{"compound": "Ni6GaTe2", "space_group": "Cmmm", "method": "r2SCAN", "E_f [eV atom⁻¹]": -0.19}
{"compound": "Au4InSn2Sb", "space_group": "I4/mmm", "method": "r2SCAN", "E_f [eV atom⁻¹]": -0.11}
{"compound": "Ag3Cd4F12", "space_group": "Im-3", "method": "r2SCAN", "E_f [eV atom⁻¹]": -1.98}
{"compound": "Zr2Sc2Se5S", "space_group": "Pm", "method": "LDA", "remark": "doubtful: it includes the strain energy of another functional's geometry", "E_f [eV atom⁻¹]": -1.62}
{"compound": "IrSr2Rb2O6", "space_group": "C2/m", "method": "r2SCAN", "E_f [eV atom⁻¹]": -1.88}
{"compound": "ScAgSe2", "space_group": "P-3m1", "method": "r2SCAN", "E_f [eV atom⁻¹]": -1.29}
{"compound": "PuCm6O12", "space_group": "R-3", "method": "r2SCAN", "E_f [eV atom⁻¹]": -3.42}
{"compound": "KDySe2O8", "space_group": "P-3", "method": "r2SCAN", "E_f [eV atom⁻¹]": -1.69}
{"compound": "PbNaCs4NS3", "space_group": "P-1", "method": "r2SCAN", "E_f [eV atom⁻¹]": -1.00}
{"compound": "Au5Ba4Ge3", "space_group": "Cm", "method": "r2SCAN", "E_f [eV atom⁻¹]": -0.74}
{"compound": "ScAcO2Se", "space_group": "P4mm", "method": "r2SCAN", "E_f [eV atom⁻¹]": -3.29}
{"compound": "SnTiZn2O6", "space_group": "R3", "method": "r2SCAN", "E_f [eV atom⁻¹]": -2.17}
{"compound": "Co4WMoTi6", "space_group": "I4/mmm", "method": "PBEsol", "E_f [eV atom⁻¹]": -0.29}
{"compound": "NiIrFe4Ge2", "space_group": "P-4m2", "method": "HSE06", "remark": "doubtful: it includes the strain energy of another functional's geometry", "E_f [eV atom⁻¹]": -0.16}
{"compound": "GeTc2O6", "space_group": "Pbcn", "method": "HSE06", "E_f [eV atom⁻¹]": -1.58}
{"compound": "PbBrCl", "space_group": "Pnma", "method": "optB86b-vdW", "E_f [eV atom⁻¹]": -1.16}
{"compound": "Na2As", "space_group": "I4/mcm", "method": "r2SCAN", "E_f [eV atom⁻¹]": -0.44}
{"compound": "C8H6CuN3", "space_group": "P2_1/c", "method": "r2SCAN+rVV10", "E_f [eV atom⁻¹]": 0.04}
{"compound": "Co4HfGe6", "space_group": "I-42m", "method": "r2SCAN", "E_f [eV atom⁻¹]": -0.19}
{"compound": "stannite CdCu2GeSe4", "method": "r2SCAN", "E_f [eV atom⁻¹]": -0.42}
{"compound": "Al2GaMn", "space_group": "I4/mmm", "method": "LAK", "remark": "doubtful: it includes the strain energy of another functional's geometry", "E_f [eV atom⁻¹]": -0.11}
{"compound": "ZnCd2CaS4", "space_group": "R3m", "method": "r2SCAN", "E_f [eV atom⁻¹]": -1.14}
{"compound": "Al3GaNi4", "space_group": "P4/mmm", "method": "r2SCAN", "E_f [eV atom⁻¹]": -0.60}
{"compound": "Nb2(PO4)3", "space_group": "Pbcn", "method": "r2SCAN", "E_f [eV atom⁻¹]": -2.59}